Calculated properties

Q: What does r²SCAN give for LiAcPd2Ge2 in P-3m1?
A: The ε2^inter(3 eV) is 7.2 and the ε2^inter(5 eV) is 6.8.

Q: What does r²SCAN give for BaCuIn3 in I4mm?
A: The ε2^inter(3 eV) is 13 and the ε2^inter(5 eV) is 4.8.

Task: estimate the r²SCAN result for Ta6RhPt5 in Immm, no. 71.
Answer: ε2^inter(3 eV) 14 and ε2^inter(5 eV) 11

Q: What does r²SCAN give for Ti5GaAs2 in I4/mcm, no. 140?
A: The ε2^inter(0.5 eV) is 67, the ε2^inter(0.75 eV) is 52, the ε2^inter(1 eV) is 39, the ε2^inter(1.25 eV) is 25, the ε2^inter(1.5 eV) is 24 and the ε2^inter(2 eV) is 17.

Q: What does r²SCAN give for YNiP in P63/mmc, no. 194?
A: The ε2^inter(0.5 eV) is 28, the ε2^inter(0.75 eV) is 21, the ε2^inter(1 eV) is 16, the ε2^inter(1.25 eV) is 12, the ε2^inter(1.5 eV) is 15 and the ε2^inter(2 eV) is 8.8.

Task: estimate the r²SCAN result for B20 MnSi in P213.
Answer: ε2^inter(0.5 eV) 40, ε2^inter(0.75 eV) 45, ε2^inter(1 eV) 32, ε2^inter(1.25 eV) 22, ε2^inter(1.5 eV) 19 and ε2^inter(2 eV) 18

Task: estimate the r²SCAN result for HfTiAs in P4/nmm, no. 129.
Answer: ε2^inter(3 eV) 14 and ε2^inter(5 eV) 8.8

Task: estimate the r²SCAN result for Co3Pt in Pmm2.
Answer: ε2^inter(0.5 eV) 74, ε2^inter(0.75 eV) 42, ε2^inter(1 eV) 37, ε2^inter(1.25 eV) 43, ε2^inter(1.5 eV) 46 and ε2^inter(2 eV) 35

Q: What does r²SCAN give for ordered Mg0.8Zn0.2 in I4/m, no. 87?
A: The ε2^inter(0.5 eV) is 119, the ε2^inter(0.75 eV) is 98, the ε2^inter(1 eV) is 55, the ε2^inter(1.25 eV) is 46, the ε2^inter(1.5 eV) is 26 and the ε2^inter(2 eV) is 9.0.

Task: estimate the r²SCAN result for La2Pd4CuSn3 in P-4m2, no. 115.
Answer: ε2^inter(3 eV) 7.2 and ε2^inter(5 eV) 6.2

Task: estimate the r²SCAN result for YCu2S3 in C2/m, no. 12.
Answer: ε2^inter(3 eV) 4.3 and ε2^inter(5 eV) 6.5

Q: What does r²SCAN give for Y2Fe2Al in P4/mbm, no. 127?
A: The ε2^inter(3 eV) is 12 and the ε2^inter(5 eV) is 5.0.

Task: estimate the r²SCAN+rVV10 result for BaLaMn2Se5 in P4/mmm, no. 123.
Answer: ε2^inter(3 eV) 8.0 and ε2^inter(5 eV) 7.6

Task: estimate the r²SCAN result for Pd2BiAs in R-3m, no. 166.
Answer: ε2^inter(0.5 eV) 50, ε2^inter(0.75 eV) 36, ε2^inter(1 eV) 25, ε2^inter(1.25 eV) 34, ε2^inter(1.5 eV) 41 and ε2^inter(2 eV) 21

Task: estimate the r²SCAN result for Mg14GaSi in Amm2, no. 38.
Answer: ε2^inter(3 eV) 4.3 and ε2^inter(5 eV) 0.86

Task: estimate the r²SCAN result for La2ScIr4Sb3 in P-4m2, no. 115.
Answer: ε2^inter(0.5 eV) 40, ε2^inter(0.75 eV) 30, ε2^inter(1 eV) 19, ε2^inter(1.25 eV) 13, ε2^inter(1.5 eV) 15 and ε2^inter(2 eV) 13

Task: estimate the r²SCAN result for Ti3Rh2IrGa3 in P-62m, no. 189.
Answer: ε2^inter(0.5 eV) 16, ε2^inter(0.75 eV) 31, ε2^inter(1 eV) 33, ε2^inter(1.25 eV) 26, ε2^inter(1.5 eV) 21 and ε2^inter(2 eV) 29

Q: What does r²SCAN give for Th2AlSi2 in Immm, no. 71?
A: The ε2^inter(3 eV) is 17 and the ε2^inter(5 eV) is 8.5.

Q: What does r²SCAN give for Mn3Fe5 in Cmmm?
A: The ε2^inter(0.5 eV) is 77, the ε2^inter(0.75 eV) is 64, the ε2^inter(1 eV) is 44, the ε2^inter(1.25 eV) is 37, the ε2^inter(1.5 eV) is 29 and the ε2^inter(2 eV) is 26.

Q: What does r²SCAN+rVV10 give for NaCl-type dysprosium bismuthide?
A: The ε2^inter(0.5 eV) is 7.6, the ε2^inter(0.75 eV) is 2.2, the ε2^inter(1 eV) is 12, the ε2^inter(1.25 eV) is 16, the ε2^inter(1.5 eV) is 14 and the ε2^inter(2 eV) is 13.

Task: estimate the r²SCAN result for Sc6Cu5Ga in Cmmm, no. 65.
Answer: ε2^inter(3 eV) 9.5 and ε2^inter(5 eV) 11

Q: What does r²SCAN give for ZrPd14Au in P4/mmm, no. 123?
A: The ε2^inter(3 eV) is 12 and the ε2^inter(5 eV) is 6.0.

Q: What does r²SCAN give for BiIr4S8 in C2/m, no. 12?
A: The ε2^inter(3 eV) is 18 and the ε2^inter(5 eV) is 9.5.

Q: What does r²SCAN give for Ag6Ga5 in C2/m, no. 12?
A: The ε2^inter(0.5 eV) is 134, the ε2^inter(0.75 eV) is 94, the ε2^inter(1 eV) is 70, the ε2^inter(1.25 eV) is 46, the ε2^inter(1.5 eV) is 30 and the ε2^inter(2 eV) is 18.

Q: What does r²SCAN give for Ca2Pt4GeSi3 in P-4m2?
A: The ε2^inter(3 eV) is 6.7 and the ε2^inter(5 eV) is 6.4.

Task: estimate the r²SCAN result for SrCu6Sb4 in P-6, no. 174.
Answer: ε2^inter(0.5 eV) 131, ε2^inter(0.75 eV) 73, ε2^inter(1 eV) 40, ε2^inter(1.25 eV) 27, ε2^inter(1.5 eV) 22 and ε2^inter(2 eV) 19

Q: What does r²SCAN give for La2Au3ZnAl4 in P-4m2, no. 115?
A: The ε2^inter(0.5 eV) is 54, the ε2^inter(0.75 eV) is 34, the ε2^inter(1 eV) is 26, the ε2^inter(1.25 eV) is 23, the ε2^inter(1.5 eV) is 18 and the ε2^inter(2 eV) is 14.

Task: estimate the r²SCAN result for Pd6In2B in Fm-3m, no. 225.
Answer: ε2^inter(3 eV) 8.0 and ε2^inter(5 eV) 6.2

Q: What does r²SCAN give for Ni8Ge2B3 in Pmmn?
A: The ε2^inter(0.5 eV) is 44, the ε2^inter(0.75 eV) is 41, the ε2^inter(1 eV) is 37, the ε2^inter(1.25 eV) is 39, the ε2^inter(1.5 eV) is 31 and the ε2^inter(2 eV) is 25.

Task: estimate the r²SCAN result for PdCu2Ga8 in C2/m, no. 12.
Answer: ε2^inter(3 eV) 11 and ε2^inter(5 eV) 4.9

Q: What does r²SCAN give for Hf2Pt3Zn2 in C2/m?
A: The ε2^inter(3 eV) is 9.7 and the ε2^inter(5 eV) is 13.

Q: What does r²SCAN give for LaPd2Al in Pnma, no. 62?
A: The ε2^inter(0.5 eV) is 69, the ε2^inter(0.75 eV) is 43, the ε2^inter(1 eV) is 38, the ε2^inter(1.25 eV) is 26, the ε2^inter(1.5 eV) is 27 and the ε2^inter(2 eV) is 19.